Calculated properties

When orthorhombic PbSrGeO₄ (No. 19) is calculated with r²SCAN, the Kurtz–Perry effective second-harmonic generation coefficient dKP is 1.33 pm/V, the largest second-harmonic generation d coefficient for all-parallel polarisations is 1.81 pm/V and the Miller's ratio is 0.050 pm/V.

We ran r²SCAN on trigonal ordered Mg₀.₅Zn₀.₅Se (No. 156) and found that its Kurtz–Perry effective second-harmonic generation coefficient dKP is 7.27 pm/V, its largest second-harmonic generation d coefficient for all-parallel polarisations is 10.6 pm/V and its Miller's ratio is 0.095 pm/V.